η-carbide-type Cu2Ti4O, neutral Ti vacancy (V_Ti), 16c site (0, 0, 0), under Ti-rich conditions by r2SCAN => defect formation energy (no ionic relaxation) 2.60 eV, ΔM_tot 0.6 μ_B
Eu4AmO(BO3)3 (space group Cm), neutral O vacancy, site 2a at 0.18 0 0.09, O-rich by r2SCAN => defect formation energy (no ionic relaxation) 6.26 eV, ΔM_tot 2 μ_B
Ti4CoS8 (space group C2/m, #12), neutral S vacancy (V_S), S-rich chemical potentials, position 4i, (x, y, z) = (0.46, 0, 0.67) by r2SCAN => defect formation energy (no ionic relaxation) 3.47 eV, ΔM_tot -1.8 μ_B
InNbTe2O8 (space group Pca2_1, #29), neutral In vacancy (V_In), In-rich conditions by r2SCAN => defect formation energy (no ionic relaxation) 10.26 eV, ΔM_tot 1 μ_B
L12 Ni3Ge, neutral Ni vacancy (V_Ni), Ni-rich conditions by r2SCAN => defect formation energy (no ionic relaxation) 1.24 eV, ΔM_tot 0.0 μ_B
Ni5Sc (space group P6/mmm, #191), neutral Ni vacancy (V_Ni), 2c site (1/3, 2/3, 0), Ni-rich conditions by r2SCAN => defect formation energy (no ionic relaxation) 1.45 eV, ΔM_tot -0.4 μ_B
NiTaAs (space group Pnma, #62), neutral As vacancy (V_As), As-rich conditions by r2SCAN => defect formation energy (no ionic relaxation) 2.68 eV, ΔM_tot 0.0 μ_B
baddeleyite-type tantalum oxynitride, neutral Ta vacancy (V_Ta), Ta-rich conditions by r2SCAN => defect formation energy (no ionic relaxation) 15.92 eV, ΔM_tot 1 μ_B